Task: estimate the PBEsol+DMFT result for the (001) face of Pd3CuZn in #63 (8.1 Å thick) (remark: doubtful: differences from other cells or methods may come from unequal k-meshes, smearings or other settings).
Answer: mass enhancement factor 1.007